* Fe2Ni (Cmcm): r2SCAN magnetic moment 6.6 μB/formula unit
* MnTiAsSb (P3m1): PBEsol (remark: another spin order may be lower) total magnetic moment 3.41 μB per formula unit
* monoclinic KCoTiO4 (No. 11): r2SCAN+rVV10 total magnetic moment 0.00 μB/formula unit
* orthorhombic Ni8ZnSi2 (No. 71): r2SCAN magnetic moment 0.00 μB per formula unit
* tetragonal MnFeSe2 (No. 115): LDA (remark: other calculations of this phase find no net moment) net magnetisation per formula unit 3.15 Bohr magnetons
* cubic Ac3Sn (No. 221): r2SCAN magnetic moment 0.00 μB/formula unit
* rhombohedral NiMnO2 (No. 166): r2SCAN+U net magnetic moment 0.00 μB/formula unit
* rhombohedral Cs2CoPu3O12 (No. 166): r2SCAN magnetic moment per formula unit 7.00 μB
* monoclinic NiSnSb (No. 14): r2SCAN magnetic moment 0.00 μB per formula unit
* tetragonal V2Ni9Sb (No. 123): r2SCAN net moment 0.00 μB/formula unit
* tetragonal Mg2BiI (No. 122): r2SCAN+rVV10 net magnetic moment 0.00 μB per formula unit
* rhombohedral Co4NiPd3 (No. 166): AM05 (remark: another spin order may be lower) net magnetic moment 8.81 μB/formula unit
* tetragonal LiBaCuS2 (No. 129): r2SCAN+rVV10 net magnetisation per formula unit 0.00 Bohr magnetons
* trigonal Al2CuInO5 (No. 156): TASK magnetic moment 0.11 μB/formula unit
* rhombohedral NiSnF6 (No. 148): r2SCAN+rVV10 net magnetic moment 0.00 μB per formula unit
* (H3O)I·H2O (Pmc21): r2SCAN+rVV10 magnetic moment 0.00 μB/formula unit
* FePO4-II: r2SCAN+U magnetic moment 0.00 μB per formula unit
* tetragonal Ta2FeIr9 (No. 123): r2SCAN net magnetic moment 0.00 μB/formula unit
* LuTiO3 (Pnma): r2SCAN+U magnetic moment per formula unit 1.0 μB
* tetragonal Sc2Rh5SiB2 (No. 127): r2SCAN magnetic moment 0.00 μB per formula unit
* rhombohedral Bi2Cu2O5 (No. 166): r2SCAN+rVV10 (remark: the magnetic order is undecided) magnetic moment 0.00 μB/formula unit
* rhombohedral Th2Fe17 (No. 166): r2SCAN total spin moment per formula unit 42.40 μB
* Bi2InTe3Cl3 (R-3): r2SCAN+rVV10 total spin moment 0.00 μB/formula unit
* hexagonal Sr2Tl3Pb3 (No. 187): PBEsol total magnetic moment per formula unit 0.00 μB